Calculated properties

We ran PBEsol+DMFT on Co2B in I4/mcm (+2.4% biaxial strain in the (001) plane, other dimensions held) and found that its Sommerfeld coefficient is 34.50 mJ/(mol K²). As measured, unstrained Co2B (I4/mcm) has a Sommerfeld coefficient of 13.401 mJ/(mol K²).
We ran PBEsol+DMFT on Ca2Ni6SnC in R-3m (+2.4% biaxial strain in the (0001) plane) and found that its Sommerfeld coefficient is 20.47 mJ/(mol K²).
When Ti3SiC4 in P-6m2 is calculated with PBEsol+DMFT, the Sommerfeld coefficient is 2.568 mJ/(mol K²).
We ran PBEsol+DMFT on the (100) surface of HfCoPt2 in I4/mmm (3.9 Å film) and found that its Sommerfeld coefficient is 28.364 mJ/(mol K²).
We ran PBEsol+DMFT on La₂TiZnAs₂O₂ in P4̄m2, #115 (-1.5% axial strain in the [100] direction) and found that its Sommerfeld coefficient is 13.040 mJ/(mol K²).
We ran PBEsol+DMFT on Ru₂Ge in Immm, #71 and found that its Sommerfeld coefficient is 9.198 mJ/(mol K²).
We ran PBEsol+DMFT on a NiSnSb(0001) slab in R3̄m, #166 (21.1 Å thick) and found that its Sommerfeld coefficient is 4.287 mJ/(mol K²).
We ran PBEsol+DMFT on Y₂RhAuAl₄ in Amm2, #38 and found that its Sommerfeld coefficient is 7.864 mJ/(mol K²).
We ran PBEsol+DMFT on LaRhGeO in P4/nmm, #129 and found that its Sommerfeld coefficient is 3.276 mJ/(mol K²).
We ran PBEsol+DMFT on VFeCoGa in F4̄3m, #216 (-1.6% isotropic strain within the (001) plane) and found that its Sommerfeld coefficient is 23.564 mJ/(mol K²).
When Hf₃Ti₂In in Cmmm, #65 is calculated with PBEsol+DMFT, the Sommerfeld coefficient is 19.128 mJ/(mol K²).
We ran PBEsol+DMFT on Pt2CoNi in C2/m and found that its Sommerfeld coefficient is 111.84 mJ/(mol K²).
We ran PBEsol+DMFT on Zr₃Ru in Immm, #71 and found that its Sommerfeld coefficient is 10.268 mJ/(mol K²).
When Ti₆O in P3̄1m, #162 is calculated with PBEsol+DMFT, the Sommerfeld coefficient is 13.552 mJ/(mol K²).
When B19 TiAu (-2% isotropic strain within the (100) plane) is calculated with PBEsol+DMFT, the Sommerfeld coefficient is 14.240 mJ/(mol K²).
We ran PBEsol+DMFT on Co₄Cu₅ in I4/mmm, #139 and found that its Sommerfeld coefficient is 172.53 mJ/(mol K²).